Ga(010) on Nb$_{2}$O$_{5}$(111) / r2SCAN+rVV10 (remark: this method failed a lab check: a work of adhesion's change between two substrates) / ideal work of separation: 0.82 J m-2 / work of adhesion W$_{ad}$ (at most 2γ_metal): 0.82 J m-2 / Young–Dupré contact angle: 112 deg
Ag$_{2}$Ca$_{3}$F$_{8}$ (P2/m, No. 10) / hybrid DFT (HSE06) / calculated energy gap: 4.05 eV
Ag$_{2}$AuZn (I$\bar{4}$m2, No. 119) / PET-OMat-S (machine-learned potential) / ΔH$_{f}$: -0.11 eV/atom
Si (silicon) (C2/m, No. 12) / hybrid DFT (HSE06) / calculated energy gap: 1.16 eV [expt.: Si (cubic, Fd-3m): band gap 1.12 eV (298 K)]
Na$_{6}$P$_{4}$O$_{10}$·4H$_{2}$O (P$\bar{1}$, No. 2) / DFT (r2SCAN) / static relative permittivity: 6.2
PbZrO$_{3}$ (PZO) (I4/m, No. 87) / hybrid DFT (HSE06) / calculated E$_{g}$^dir: 3.46 eV / calculated band gap with SOC: 3.31 eV / volumetric mass density: 6.56 g cm⁻³ / decomposition energy (negative if stable): 83 meV atom⁻¹ [expt.: PbZrO3 (Pbam): density 8.3 g/cm³]
ordered InAs$_{0.75}$P$_{0.25}$ (Pmm2, No. 25), Cr$_\text{In}$, 1b site (0, 0.5, 0.02) / r2SCAN+rVV10 with HSE06 band edges / transition level ε(0/+) measured from the VBM: 0.06 eV / transition level ε(0/+) measured down from the CBM: 0.57 eV
HgPbSeTe (Pmm2, No. 25) / WC (remark: doubtful: it includes the strain energy of another functional's geometry) / ΔH$_{f}$: -0.14 eV/atom
VP$_{2}$ (vanadium diphosphide) (C2/m, No. 12), +0.8% [001] uniaxial strain / DFT (r2SCAN) / average volume per atom: 13.7 Å^3/atom
ordered Mg$_{0.125}$Cd$_{0.875}$S$_{0.125}$Se$_{0.875}$ (P3m1, No. 156) / DFT (r2SCAN) / lowest optical phonon frequency at Γ (imaginary shown as negative): 17.68 cm⁻¹ / orientation-averaged phonon thermal conductivity at 300 K: 5.123 W m-1 K-1 / basal-plane (⊥ c) lattice thermal conductivity at T = 300 K: 5.739 W m-1 K-1 / κ$_{L}$ along the c axis at 300 K: 3.892 W m-1 K-1 / average lattice thermal conductivity of the isotopically pure crystal at 300 K: 5.247 W m-1 K-1
BaY2Ag3 (P4/mmm) / DFT (r2SCAN) / ρλ along the worst axis: 31.0 ×10⁻¹⁶ Ω m²
PdAuSb2 (P-3m1) / AM05 / ΔH$_{f}$: -0.27 eV/atom
CuScSi (P$\bar{6}$2m, No. 189) / hybrid DFT (HSE06) / calculated energy gap: 0.00 eV
In3AlN3As (Pm) / DFT (PBEsol) / density of states within about 0.2 eV of the Fermi energy: 0.169 states/eV per atom
Sc2TaRu5Si2 (P4/mbm) / DFT (r2SCAN) / Ta NQCC (absolute value): 265 MHz / highest NQR transition frequency for Ta: 56.8 MHz / electric field gradient V$_{zz}$ at Si: 0.17 ×10²¹ V/m² / asymmetry parameter of the electric field gradient at Si: 0.29
AgHf$_{2}$Se$_{4}$ (P6$_{3}$/mmc, No. 194) / r2SCAN+rVV10 / average volume per atom: 22.9 Å^3/atom
Cu2CdPbS2Te2 (Fmm2), at 2 GPa / DFT (r2SCAN) / lowest optical phonon frequency at Γ (imaginary shown as negative): 44.39 cm⁻¹
Ba$_{2}$BrFeO$_{3}$ (P4/nmm, No. 129) / r2SCAN+U+rVV10 / net spin moment: 0.00 μ_B/atom
Ba$_{2}$O$_{3}$V (C2/m, No. 12) / PET-OMat-S (machine-learned potential) / θ$_{D}$ from the mean sound velocity: 354.7 K
Al$_{9}$Ca$_{3}$Ga$_{2}$ (Immm, No. 71) / DFT (r2SCAN) / ΔH$_{f}$: -0.24 eV/atom
Ca$_{6}$FeMn$_{7}$O$_{24}$Sr$_{2}$ (Amm2, No. 38) / hybrid DFT (HSE06) / calculated band gap in one spin channel: 2.01 eV
Ge$_{2}$Ir$_{2}$Np (I4/mmm, No. 139) / DFT (r2SCAN) / density of states within about 0.2 eV of the Fermi energy: 0.471 states/eV per atom / spin polarisation in the vicinity of the Fermi level: 24.82 % / highest spin moment of any atom: 3.837 μB
Cl$_{6}$Fr$_{2}$NaPm (Fm$\bar{3}$m, No. 225) / r2SCAN+rVV10 / average volume per atom: 31.7 Å^3/atom
O$_{12}$S$_{3}$Sn$_{2}$ (R$\bar{3}$, No. 148) / r2SCAN+rVV10 (remark: without LO-TO splitting) / highest Γ-point phonon frequency: 1281 cm⁻¹